DFT results

hexagonal ScAlCO (space group P6_3mc, #186)
functional: at 0 K, r2SCAN
maximum rij^S: 7.05 pm/V
clamped (n³r/ε)_max with ε along the field: 7.13 pm/V
maximum clamped electro-optic figure of merit n³r: 94.6 pm/V